Simulation summary

r²SCAN run on monoclinic CoSF (P2/m, #10) finished: isochoric heat capacity (50 K) = 8.7 J/(mol K), isochoric heat capacity (100 K) = 29.7 J/(mol K), isochoric heat capacity (200 K) = 55.8 J/(mol K), isochoric heat capacity (298 K) = 65.1 J/(mol K), isochoric heat capacity (600 K) = 72.3 J/(mol K), isochoric heat capacity (1000 K) = 73.8 J/(mol K)
PET-OMAD-S (machine-learned potential) run on L12 Cu3Al finished: lowest optical phonon at the zone centre (negative if imaginary) = 160.0 cm⁻¹, mean linear thermal expansion coefficient at 300 K = 21.78 10⁻⁶/K, mean Grüneisen parameter at 300 K = 2.759, heat capacity at constant pressure at 300 K = 98.12 J/(mol K), entropy at 298.15 K = 124.64 J/(mol K); vs measured: Cu3Al (phase not stated): heat capacity 96.4 J/(mol K) (298 K)
r²SCAN run on rhombohedral Ca2Co7 (R-3m, #166) finished: energy above hull = 104 meV/atom, cohesive energy = 4.04 eV/atom, states at Fermi level = 0.50 per eV per atom, unenhanced Sommerfeld coefficient = 10.71 mJ/(mol K²), density = 6.23 g/cm³
r²SCAN run on orthorhombic ScTi2In (Ama2, #40) finished: energy above hull = 33 meV/atom, cohesive energy = 4.19 eV/atom, states at Fermi level = 0.44 per eV per atom, unenhanced Sommerfeld coefficient = 4.12 mJ/(mol K²), density = 5.27 g/cm³
PBEsol+DMFT run on cubic ZrRuFeSn(110) (F-43m, #216), film thickness 11.1 Å finished: electronic heat capacity coefficient γ = 21.776 mJ/(mol K²)
PBEsol+DMFT run on monoclinic Zr3Ni2Si3Ge (Cm, #8) finished: electronic heat capacity coefficient γ = 7.470 mJ/(mol K²)
PBEsol+DMFT run on hexagonal ordered Ta0.8Nb0.2N (P-6m2, #187) finished: electronic heat capacity coefficient γ = 0.126 mJ/(mol K²)
PBEsol+DMFT run on orthorhombic TaWMo4 (Cmmm, #65) finished: electronic heat capacity coefficient γ = 7.470 mJ/(mol K²)